Calculated properties

[r²SCAN] Sc2CrS4 [I41/amd]: mean voltage with Li down to 0.05 V = 0.67 V, capacity for Li down to 0.05 V = 794 mAh/g, change of volume with Li down to 0.05 V = 71 %